Calculated properties

r2SCAN+rVV10 predicts that UTi3S8 (space group C2/m) has a resistivity–mean free path product along the worst axis of 188 ×10⁻¹⁶ Ω m² and a spin polarisation of the current of 96 %.
DFT-r2SCAN predicts that tetragonal CaRuC (space group #129) (remark: doubtful) has an elastic constant C11 of 171.1 GPa, an elastic constant C12 of 70.63 GPa and a ν_VRH of 0.241.
DFT-r2SCAN predicts that Na3CuH4 (space group Pmn21) has a nearest-neighbour Cu–H distance of 1.62 angstrom and a nearest-neighbour Na–H distance of 2.15 angstrom.
r2SCAN + spin-orbit coupling predicts that La2TiZnAs2O2 (space group P-4m2) has a local orbital moment on Ti for spin quantisation along the a axis of -0.019 μB.
DFT-HSE06 gives orthorhombic Ba4Fe3S6F4 (space group #62) a calculated band gap of 2.1 eV.
DFT-r2SCAN predicts that cubic Tl2Ru2O7 (space group #227) has a hull distance of 0.0 meV atom⁻¹, a cohesive energy of 4.37 eV atom⁻¹, a density ρ of 9.00 g/cc and a ΔHf (incl. SOC) of -1.019 eV atom⁻¹.
DFT-r2SCAN predicts that Zr3NiPtAuAl3 (space group P-6) has a CIE 1976 lightness of 79, a colour parameter a* of 0.00, a b* of 3 and a chroma C* of 3.
dielectric-dependent PBE0 predicts that amorphous Ca0.6Hf0.4O1.4 on 4H-SiC (remark: a learned potential made the glass) has a calculated insulator band gap of 5.956 eV.